[DFT-r2SCAN] Zr5Ru4Zn [P4/mmm] (remark: metallic, and in good metals electrons carry most of the heat): ratio of bulk modulus to shear modulus = 2.11, longitudinal sound velocity = 5.64 km s⁻¹, transverse sound velocity = 3.04 km s⁻¹, mean sound velocity vm = 3.40 km s⁻¹, Debye temperature = 389 K, minimum lattice thermal conductivity κ_min = 0.97 W/mK
[DFT-r2SCAN] TiRh4Zn3 [I4/mmm] (remark: metallic, and in good metals electrons carry most of the heat): ratio of bulk modulus to shear modulus = 2.48, longitudinal sound velocity = 5.58 km s⁻¹, transverse sound velocity = 2.86 km s⁻¹, mean sound velocity vm = 3.20 km s⁻¹, Debye temperature = 400 K, minimum lattice thermal conductivity κ_min = 1.1 W/mK